First-principles data

We ran r²SCAN+rVV10 on CsCdZn3Ga3Al2Te3Se9 in P1 and found that its enthalpy of formation is -0.8 eV per atom.
When electrons in vaterite-type YBO3 in C2/c is calculated with HSE06+SOC, the 900 K Seebeck coefficient when doped to 1e+18 carriers per cubic centimeter is -781 μV/K, the 900 K Seebeck coefficient when doped to 1e+19 carriers per cubic centimeter is -583 μV/K, the 900 K Seebeck coefficient when doped to 1e+20 carriers per cubic centimeter is -385 μV/K and the 900 K Seebeck coefficient when doped to 1e+21 carriers per cubic centimeter is -194 μV/K.
When Ba2AuAs in Fm-3m is calculated with optB88-vdW, the enthalpy of formation is -1.1 eV per atom.
We ran r²SCAN on CaPtCd in Pnma and found that its N(E_F) is 0.34 per eV per atom.
When a Mg–Mg defect pair (Mg_Ga–Mg_Ga) in beta-Ga2O3 is calculated with HSE06, the binding energy for (Mg_Ga-Mg_Ga)^{•} from Mg_Ga^{×} + Mg_Ga^{•} (isolated defects minus complex) is 0.07 eV, the binding energy for (Mg_Ga-Mg_Ga)^{×} from Mg_Ga^{×} + Mg_Ga^{×} (isolated defects minus complex) is -0.02 eV, the binding energy for (Mg_Ga-Mg_Ga)′ from Mg_Ga′ + Mg_Ga^{×} (isolated defects minus complex) is -0.11 eV and the binding energy for (Mg_Ga-Mg_Ga)′′ from Mg_Ga′ + Mg_Ga′ (isolated defects minus complex) is -0.46 eV.
We ran HSE06 on a (0001)-cut slab of Mg6Ir2Rh (roughly 8 angstroms thick, using the ordered phase's crystallographic axes) and found that its electronic density of states near the Fermi level (within about 0.2 eV) is 0.325 states/eV per atom.
We ran r²SCAN+rVV10 on Pd5TeSe12 in C2/m and found that its mean Bader charge on palladium atoms is 0.30 e, its mean Bader charge on tellurium atoms is 0.89 e and its mean Bader charge on selenium atoms is -0.20 e.
We ran PET-OMAD-S (machine-learned potential) on LaYAl2In2 in P-3m1 and found that its Hill shear modulus is 37.78 GPa, its modulus of elasticity (Hill average) is 93.60 GPa, its elastic constant C11 is 127.9 GPa, its elastic constant C12 is 42.97 GPa, its elastic constant C13 is 43.56 GPa and its elastic constant C33 is 60.04 GPa.
We ran r²SCAN+rVV10 on Ba2Sc2Sb2As in I4/mmm and found that its interband ε_2 at 3 eV is 11 and its interband ε_2 at 5 eV is 6.7.
When P63/mmc Os(0001) on P42/nmc ZrO2(101) is calculated with r²SCAN+rVV10, the shortest nearest-neighbour distance across the interface is 2.09 Å and the interface dipole Δ is 0.809 eV.
When Zr2SbP in P63/mmc is calculated with r²SCAN, the λ is 0.15, the percentage of the electron-phonon coupling constant λ from the three lowest branches is 16 %, the superconducting transition temperature is 0.00 K, the T_c^aniso is 0.00 K, the electronic specific heat coefficient γ including electron-phonon enhancement is 2.9 mJ/(K² mol of formula units) and the electronic density of states N(E_F) for both spin directions is 0.26 per eV per atom.
We ran r²SCAN-L on Co4Ni3Ag in P-4m2 and found that its electronic density of states near the Fermi level (within about 0.2 eV) is 1.038 states/eV per atom, its DOS spin polarization near E_F is -71.28 % and its largest local magnetic moment (spin contribution) is 1.773 μB.
When Y3Cu3Zn8 in Immm is calculated with r²SCAN, the optical absorption per unit volume of a small spherical particle in water between 400 and 700 nm is 23 μm²/μm³ and the optical absorption per unit volume of a small spherical particle in water between 700 and 1350 nm is 3.8 μm²/μm³.
When ordered NaGaTe1.5S0.5 in C2 is calculated with r²SCAN+rVV10, the electron band mass is 0.27 m_e.
When the (11-1) surface of Cu2ZnSnSeS3 in P1 (ending in SnS2 over Cu, from the bulk band edges) is calculated with r²SCAN, the E_vac − E_CBM is 4.9 eV.
We ran r²SCAN+U on Na2CrNpO6 in P2_1/c and found that its J_s is 0.30 T.
When SrAg6Zn2 in P4/mmm is calculated with r²SCAN, the interband ε_2 at 3 eV is 2.3 and the interband ε_2 at 5 eV is 4.3.
When NbVS2 in Pnma is calculated with r²SCAN (remark: The state that began with all its spins parallel has lost its moments, and lies 65 meV per spin above this order in r2SCAN, which is far less than parallel spins do in the model. So its spins don't follow the model, and none of these values can be relied on), the mean local plus induced spin moment per V atom is 1.03 μB.
When chalcopyrite AgGaS2 in I-42d is calculated with r²SCAN, the k²_max (thickness-shear mode) is 5.0 %, the highest e_31,f under substrate clamping is 0.35 C m⁻² and the highest figure of merit for piezoelectric energy harvesting is 1.5 GPa.
When MnTi2S6 in C2/m is calculated with r²SCAN+rVV10 (remark: has imaginary modes), the lowest phonon frequency ω_min (imaginary shown as negative) is -56 cm-1.
When Ag2GaBS4 in I-4 is calculated with r²SCAN, the energy above hull (E_hull) is 20 meV per atom, the cohesive energy is 3.81 eV per atom and the density is 4.69 g cm⁻³.
We ran r²SCAN+SOC on Si3GeSn2 in I-4m2 (remark: doubtful: it includes the strain energy of another functional's geometry) and found that its enthalpy of formation is 0.2 eV per atom.
We ran PBEsol on Nb2Pt in I4/mcm (-0.8% isotropic strain within the (001) plane) (remark: without LO-TO splitting) and found that its highest phonon wavenumber at q = 0 (without LO–TO splitting) is 266 cm-1.
We ran r²SCAN on MgZn2Al6 in C2/m and found that its principal EFG component V_zz at the Mg site is -0.41 ×10²¹ V/m², its asymmetry parameter η of the Mg EFG tensor is 0.38, its magnitude of e²qQ/h at the Mg site is 1.96 MHz, its position of the highest-frequency peak in the magnesium NQR spectrum is 0.571 MHz, its principal EFG component V_zz at the Zn site is 0.52 ×10²¹ V/m² and its asymmetry parameter η of the Zn EFG tensor is 0.01.